Computed values

optB86b-vdW run on boron trisulfide-I finished: formation energy = -0.43 eV per atom [lab value: formation enthalpy = -60.3 kcal/mol (298.15 K, crystalline)]
HSE06 run on beta-tellurium(VI) oxide, Li in an interstitial position finished: transition level above valence band (+1/0) = 2.89 eV, transition level below conduction band (+1/0) = 0.04 eV
PET-OMat-S (machine-learned potential) run on BPbTm3 in Pm-3m, No. 221 finished: volume = 24.4 Å³ per atom
PBEsol run on Ba3SrCu2O6 in C2 finished: formation energy = -2.10 eV per atom